Simulation summary

Compound & Case & Functional & k$_L$ (no isotope scattering) [W/(m K)] & Constant-volume volumetric heat capacity ρc_v [MJ/(m³ K)] & Heat-capacity-weighted anharmonic phonon linewidth as a percentage of frequency & Third-order force as a percentage of the second-order force for classical thermal displacements \\
\hline
quadruple perovskite LaCu$_3$Fe$_4$O$_{12}$ & at 600 K & r2SCAN+U & 6.4 & 3.77 & 2.9 & 20 \\